DFT results

| crystal | symmetry | case | theory | remark | result | expt. |
|---|---|---|---|---|---|---|
| OsO₃F₂ (osmium trioxide difluoride) | P2₁/c | at T = 300 K | r2SCAN+rVV10 | - | cubic force at classical thermal amplitudes (% of harmonic) 13; % of heat-carrying phonon scattering from 4ph processes 16; percentage of lattice thermal conductivity from wave-like tunnelling 16 | - |
| PtFeBa₂O₆ | R3̄m | - | r2SCAN+U | - | number of 5p electrons per barium atom in filled states 5.9; Ba 5p-band center vs. EF (occupied states) -11.12 eV; number of 3d electrons per iron atom in filled states 5.7; Fe 3d-band center vs. EF (occupied states) -5.74 eV; number of 5d electrons per platinum atom in filled states 7.4; Pt 5d-band center vs. EF (occupied states) -4.48 eV | - |
| Al₃AsSb₂ | P3m1 | biaxially strained by -1.6% in the (0001) plane | PBEsol | - | average volume per atom 26.5 Å^3/atom | - |
| TiCa₄N₄ | P1̄ | - | r2SCAN | - | r.m.s. amplitude of vibration of calcium parallel to the a axis at 298 K 0.082 Å; Ca rms displacement from equilibrium along b, ⟨u_b²⟩^(1/2), at 298 K 0.084 Å; √⟨u_c²⟩ of Ca at 298 K 0.086 Å; r.m.s. amplitude of vibration of titanium parallel to the a axis at 298 K 0.061 Å; Ti rms displacement from equilibrium along b, ⟨u_b²⟩^(1/2), at 298 K 0.062 Å; √⟨u_c²⟩ of Ti at 298 K 0.064 Å | - |
| Ga₂Mg₄Ba | Cmmm | - | r2SCAN | - | shear modulus μ 28.2 GPa; Young's modulus E 68.5 GPa; Poisson ratio 0.22; density 3.56 g/cm^3; incompressibility K 39.9 GPa; elastic anisotropy (universal index) 0.82 | - |
| TaNb2MoS8 | Pmm2 | at 0.5 GPa | HSE06+D3(BJ) | - | density of states N(E) averaged over approximately EF ± 0.4 eV 0.372 states/eV per atom | - |
| SnPtLaSi | P2₁/m | - | r2SCAN | - | formation enthalpy -1.05 eV per atom | - |
| Pt₂Ge₂TeS | P2₁ | P = 5 GPa | PET-OMAD-S (machine-learned potential) | - | average volume per atom 18.1 Å^3/atom | - |
| ZrMg₄N₄ | P1̄ | - | HSE06 | - | formation enthalpy -0.98 eV per atom | - |
| PdMgSrGe₂ | I4̄m2 | shear strain of +4.5% between the [100] and [001] directions | r2SCAN | - | lowest zone-centre optic mode frequency (negative when imaginary) 84.79 cm^-1 | - |
| Ba₂GeS₄ | Pnma | - | r2SCAN+rVV10 shifted to the HSE06 gap | - | real part of the refractive index for E ∥ a at 589 nm 2.36; RI at 589 nm (along b) 2.36; refractive index along the c axis at 589 nm 2.29 | - |
| Nb₃Sb₂Te₅ | I4̄3m | holes | HSE06 + spin-orbit coupling | - | S at carrier concentration 1e+18 cm⁻³ and T = 900 K 664 μV/K; S at carrier concentration 1e+19 cm⁻³ and T = 900 K 547 μV/K; S at carrier concentration 1e+20 cm⁻³ and T = 900 K 350 μV/K; S at carrier concentration 1e+21 cm⁻³ and T = 900 K 155 μV/K | - |
| CuSbTe | C2/c | - | r2SCAN | - | lowest zone-centre optic mode frequency (negative when imaginary) 40.89 cm^-1 | - |
| 1T-tantalum(IV) selenide | - | uniaxial strain ∥ [112̄0]: -0.8% | HSE06+D3(BJ) | - | calculated band-gap energy 0.00 eV | unstrained TaSe2 (phase not stated): band gap 0 eV (a metal, no gap) |
| Sn(110)/ScSb(100) stack | - | - | r2SCAN+rVV10 | - | interface separation energy 1.00 J/m²; shortest film–substrate distance 3.02 Å; contact potential difference 0.28 eV | - |
| ZnCaP₂O₇ | P2₁/c | - | r2SCAN | - | elastic stiffness C46 -6.8 GPa | - |
| AcHICl | R3m | - | r2SCAN+rVV10 | - | average electron effective mass 0.72 m₀ | - |
| diamond cubic Si | Fd-3m | Zn on Si's site next to a vacancy of Si | HSE06 | - | total magnetisation (charge state 0) 0 Bohr magnetons; total magnetisation (charge state -1) 1 Bohr magnetons | - |
| ZnMgSe₂ | Pmn2₁ | - | r2SCAN+rVV10 and r2SCAN | - | frequency of the strongest IR mode 289 cm^-1; band strength A of the most intense IR absorption 202 km/mol; total infrared intensity 919 km/mol; max. polar LO freq. 331 cm^-1 | - |
| Al(110)/ZrGeTe₄(010) stack | - | - | r2SCAN+rVV10 | this method failed a lab check: work of separation | interface separation energy 0.517 J/m² | - |
| CuIrNi₂ | Cmmm | - | r2SCAN | - | elastic stiffness C44 143 GPa; elastic stiffness C55 68.8 GPa; elastic stiffness C66 152 GPa | - |
| CuAlSe₂(110)/CuInS₂(110) junction, lattice match 2 | - | - | r2SCAN+rVV10 with HSE06 band edges | - | VBO (CuAlSe₂ − CuInS₂) -0.01 eV | - |
| HfZrO4 | Pc | (010) surface, 15.1 Å film | PBE0@PBE | - | calculated direct gap Eg,dir 6.114 eV | - |
| CaC₂ (calcium dicarbide) | I4/mmm | P = 6 GPa | PBEsol | - | relative change in volume ΔV/V0 -8.145 % | - |
| Fe3CoGa | Cm | - | r2SCAN | - | bulk modulus B0 164 GPa | - |
| Zn2SiGeP4 | Pm | 1 + 1 superlattice | PBEsol | - | density of states N(E) averaged over approximately EF ± 0.4 eV 0.150 states/eV per atom | - |
| CdAgBi | P63mc | - | SevenNet-0 (machine-learned potential) | without LO-TO splitting | top zone-centre optical mode 100 cm^-1 | - |
| Ga2GeS | I-42d | - | r2SCAN | - | formation enthalpy -0.38 eV per atom | - |
| Mo₅Nb₂ | I4/mmm | uniaxial strain ∥ [110]: -1.6% | SevenNet-l3i5 (machine-learned potential) | - | average volume per atom 16.5 Å^3/atom | - |
| TlSnSbBr6 | P312 | -1.2% biaxial strain in the (0001) plane | PET-OMAD-S (machine-learned potential) | - | strain energy 0.761 meV atom⁻¹; average in-plane stress (tensile positive) -0.273 GPa | - |
| NaGaO₂ (sodium metagallate) | I4̄2d | biaxially strained by -1% in the (100) plane | r2SCAN | - | cell length c 7.591 Å; density 4.088 g/cm^3; mean nearest-neighbor separation 1.962 Å; d_min(Ga–first shell) 1.844 Å; distance from gallium to the furthest atom in its first coordination sphere 1.848 Å; perpendicular strain ε⊥ along the (100) normal 0.734 % | unstrained NaGaO2 (β-NaFeO2 type, Pna21): density 3.91 g/cm³ |
| AgNa₂Sb | Cmcm | - | r2SCAN+rVV10 shifted to the HSE06 gap | - | calculated absorption onset relative to the band gap 0.36 eV; photon energy hν at the 10 per micron onset of direct absorption 1.63 eV; direct-transition absorption coefficient α(589 nm) 28 per μm; η_max of an ideal 0.5 μm thick solar cell (direct transitions only) 25.2 % | - |